Simulation summary

monoclinic K<sub>5</sub>BaI<sub>6</sub> (C2/m) by r²SCAN+rVV10 → cell volume V 1030 Å³, number of atoms in the cell 24
tetragonal SrCaAg<sub>2</sub> (P4/mmm) by r2SCAN → unit cell volume (4 atoms) 109.0 Å³